First-principles data

r2SCAN shifted to the HSE06 gap run on SnPdAg₂F₈ (space group P1̄, No. 2) finished: refractive index at long wavelengths = 1.67, electronic permittivity = 2.80, refractive index at 589 nm = 1.73, birefringence at long wavelengths = 0.214, birefringence at 589 nm = 0.289, Abbe number = 13
r2SCAN+U shifted to the HSE06 gap run on Tl4SrMn3F12 (space group Im-3m) finished: refractive index at long wavelengths = 1.73, electronic permittivity = 2.99, refractive index at 589 nm = 1.76, Abbe number = 36, onset of direct absorption at 1 per μm = 4.45 eV, calculated onset above band gap = 0.84 eV
r2SCAN shifted to the HSE06 gap run on InLiSi₂O₆ (space group C2/c, No. 15) finished: refractive index at long wavelengths = 1.67, electronic permittivity = 2.78, refractive index at 589 nm = 1.68, birefringence at long wavelengths = 0.020, birefringence at 589 nm = 0.021, Abbe number = 65
r2SCAN+rVV10 shifted to the HSE06 gap run on C₇H₁₅NO₃ (space group P2₁, No. 4) finished: refractive index at long wavelengths = 1.58, electronic permittivity = 2.50, refractive index at 589 nm = 1.59, birefringence at long wavelengths = 0.045, birefringence at 589 nm = 0.048, Abbe number = 70
r2SCAN+rVV10 shifted to the HSE06 gap run on C₁₂H₁₆Cl₃N₈Ru (space group C2/c, No. 15) finished: refractive index at long wavelengths = 1.76, electronic permittivity = 3.11, refractive index at 589 nm = 1.80, birefringence at long wavelengths = 0.013, birefringence at 589 nm = 0.030, onset of direct absorption at 1 per μm = 2.38 eV
r2SCAN+rVV10 shifted to the HSE06 gap run on C₁₀H₂₂PPt (space group P1̄, No. 2) finished: refractive index at long wavelengths = 1.80, electronic permittivity = 3.23, refractive index at 589 nm = 1.84, birefringence at long wavelengths = 0.125, birefringence at 589 nm = 0.151, Abbe number = 23
r2SCAN shifted to the HSE06 gap run on Tl2Sr(SeO4)2 (space group R-3m) finished: refractive index at long wavelengths = 1.89, electronic permittivity = 3.58, refractive index at 589 nm = 1.93, birefringence at long wavelengths = 0.023, birefringence at 589 nm = 0.027, Abbe number = 33
r2SCAN shifted to the HSE06 gap run on stannite-type copper magnesium tin sulfide finished: refractive index at long wavelengths = 2.60, electronic permittivity = 6.76, refractive index at 589 nm = 2.85, birefringence at long wavelengths = 0.124, birefringence at 589 nm = 0.226, onset of direct absorption at 1 per μm = 1.51 eV